DFT results

Na3OsCl8 (C222); r²SCAN+rVV10; energy above the hull (EAH) 96 meV per atom; cohesive energy Ec 3.20 eV/atom; mass per unit volume 2.85 g/cm3; heat of formation with spin-orbit effects included -1.328 eV/atom
hexagonal Sc4C2SbS (P-6m2, No. 187); r2SCAN meta-GGA; mean net atomic charge of Sc from Bader analysis 1.71 e; mean net atomic charge of C from Bader analysis -2.21 e; mean net atomic charge of Sb from Bader analysis -1.04 e; mean net atomic charge of S from Bader analysis -1.40 e
orthorhombic Pt4Ni2Pd3 (Immm, No. 71); PBEsol+DMFT; largest long-lived d-shell local moment in the paramagnetic state 0.572 Bohr magnetons; max. instantaneous d moment 1.059 Bohr magnetons; quasiparticle mass enhancement factor m*/mb 1.594
orthorhombic CsCeCdSe3 (Cmcm, No. 63); r²SCAN+rVV10; energy above the hull (EAH) 0.0 meV per atom; cohesive energy Ec 4.04 eV/atom; mass per unit volume 5.24 g/cm3 [measured: density 5.233 g/cm³ (orthorhombic, 153 K, calculated from X-ray cell)]
triclinic NH4FeCl3 (P1, No. 1); r²SCAN+U+rVV10 shifted to the HSE06 gap; energy at which direct absorption first reaches 1 per micrometre 3.87 eV; computed optical absorption onset relative to Eg 0.38 eV; energy at which direct absorption first reaches 10 per micrometre 5.45 eV; α_direct at λ = 589 nm 0.00 per μm; photovoltaic efficiency limit of a 0.5 μm film from direct optical transitions 0.2 %
hexagonal Nb2Mn3Ru (P63/mmc, No. 194); r2SCAN meta-GGA; d ln M/d ln V 1.44; bulk modulus 157 GPa
triclinic GeAs2O7 (P-1, No. 2), electrons as charge carriers; HSE06 + SOC; Seebeck coefficient S at T = 300 K and doping concentration 1e+18 cm⁻³ -387 μV/K; Seebeck coefficient S at T = 300 K and doping concentration 1e+19 cm⁻³ -198 μV/K; Seebeck coefficient S at T = 300 K and doping concentration 1e+20 cm⁻³ -61 μV/K
rhombohedral YScSe3 (R3, No. 146), T = 600 K; r²SCAN+rVV10; cubic anharmonicity of the forces at classical thermal amplitudes as a percentage of the harmonic term 26; percentage of the inverse lifetime of heat-carrying phonons due to four-phonon collisions 8; 100 × κC/(κP + κC) 14
SrCa2Pt2 (Cmc21); r2SCAN meta-GGA; Sr 4d contribution to N(EF) in states per eV per Sr atom 0.19; Ca 3d contribution to N(EF) in states per eV per Ca atom 0.16; Pt 5d contribution to N(EF) in states per eV per Pt atom 0.053
ZnCo2Cl6 (C2/c); r²SCAN+U+rVV10; cell volume per atom 24 Å³/atom
Mn3Co4As (I4/mmm); DFT (PBEsol); spin-resolved plasma frequency (majority channel) 2.8 eV; density of states at the Fermi energy in the majority spin channel 0.43 per eV per atom; majority-spin electron–phonon coupling constant λ 0.19; transport e-ph coupling strength of majority-spin electrons 0.20
tetragonal Ir4Pt (I4/m, No. 87); DFT (PBEsol); cell volume per atom 14 Å³/atom
half-Heusler ZrPdGe (F-43m, No. 216); HSE06 hybrid DFT; computed maximum gap around the Fermi energy 0.882 eV; computed E_gap (HOMO-LUMO) 0.882 eV
tetragonal YIn2AlN4 (I4/mmm, No. 139); r2SCAN meta-GGA; mass per unit volume 6.805 g/cm3; nearest-neighbor distance averaged over all atoms 2.148 angstrom; lattice parameter a 4.694 angstrom; lattice parameter c 8.894 angstrom; ⟨dNN⟩ (Y site, 6-fold coordination) 2.386 angstrom
Ti4NbWAl6 (C2/m); HSE06 hybrid DFT; lowest zone-center optical phonon frequency (negative if imaginary) 35.65 cm-1
triclinic C10H14B2CdCl4N2O4 (P-1, No. 2); r²SCAN+rVV10; shear modulus 8.0 GPa; Young's modulus 21.4 GPa; Poisson's ratio 0.33; mass per unit volume 2.07 g/cm3; bulk modulus 16.7 GPa; universal anisotropy factor AU 7.9
In2S3 (001) (I41/amd) grown on GaN (11-20) (P63mc); r²SCAN+rVV10; work of interfacial separation 1.45 J/m2; minimum distance across the interface d_min 2.18 angstrom; interfacial dipole shift -0.56 eV
tetragonal CaRhAl4Si2 (P4/mmm, No. 123); PET-OMat-S (machine-learned potential); lowest zone-center optical phonon frequency (negative if imaginary) 106.5 cm-1
orthorhombic La2Al3Si (Pmm2, No. 25); HSE06 hybrid DFT; bulk elastic modulus 74 GPa
NiO2F2 (P-1), on the lattice of PdO2F2; rVV10 (remark: without LO-TO splitting); highest phonon wavenumber at q = 0 (without LO–TO splitting) 1207 cm-1
monoclinic Na2ZnSiO4 (Pc, No. 7); r2SCAN meta-GGA; Fröhlich coupling constant α for electrons 2.04; polaron binding energy for electrons 137 meV; polaronic electron mass 0.64 m_e; average energy of the polar longitudinal-optic modes 65 meV
rhombohedral BaCaPI (R3m, No. 160); r²SCAN+rVV10; DOS effective mass md* of the conduction band 1.2 m_e; CB effective density of states at 300 K 3.2e+19 per cm³; E_CB2 − E_CB1 1.79 eV; hole effective mass mp* 3.9 m_e; DOS effective mass m*_DOS (holes) 6.9 m_e; effective valence band density of states (300 K) 4.5e+20 per cm³
FeAl2TeO8 (Cmmm); r²SCAN+U; mean net atomic charge of Fe from Bader analysis 1.89 e; mean net atomic charge of Al from Bader analysis 2.60 e; mean net atomic charge of Te from Bader analysis 3.49 e; mean net atomic charge of O from Bader analysis -1.32 e
trigonal Cu2ScGaO4 (P-3m1, No. 164), T = 300 K; r2SCAN meta-GGA; phonon thermal conductivity along the a axis 14 W/m·K; b-axis lattice thermal conductivity 14 W/m·K; κ_lat (c axis) 24 W/m·K
GaP, H_i diffusion, singly positive; HSE06 hybrid DFT; migration barrier in all three dimensions 0.80 eV
monoclinic HfO2, Si–In complex (Si_Hf–In_Hf); HSE06 hybrid DFT (remark: some electrons of In_Hf–Si_Hf(-2) may be the host's own); net spin moment at charge -2 1 Bohr magnetons
cubic K4CaU3O12 (Im-3m, No. 229); r²SCAN + SOC; Seebeck coefficient at zero doping and T = 900 K 990 μV/K
monoclinic Ag7PbP3S12 (P21/c, No. 14); r²SCAN+D4; E_form -0.3 eV/atom
monoclinic Ca3C3S (Cm, No. 8); r2SCAN meta-GGA; C46 11.9 GPa
tetragonal V4ZnAl (P4/mmm, No. 123); r2SCAN meta-GGA; net spin moment 0.0 μB/atom
triclinic BaVSn2F8 (P-1, No. 2); DFT (PBEsol); bulk elastic modulus 29 GPa
cubic ScN; r²SCAN + SOC (remark: The undoped crystal's own electrons and holes change the coefficient by 10 μV/K or more up to 10¹⁹ per cm³ at 600 K and up to 10²⁰ at 900 K, and the second set's often at heavier doping and lower temperature too. Those values, of which some even have their sign reversed, hang on the gap, and on giving electrons and holes the same relaxation time. r2SCAN usually makes a gap too narrow. HSE06 gives these bands a gap of 0.91 eV); electrical conductivity per relaxation time σ/τ of the undoped material at 300 K 0.0064 ×10¹⁸ per Ω m s; electrical conductivity per relaxation time σ/τ of the undoped material at 600 K 0.41 ×10¹⁸ per Ω m s; electrical conductivity per relaxation time σ/τ of the undoped material at 900 K 2.1 ×10¹⁸ per Ω m s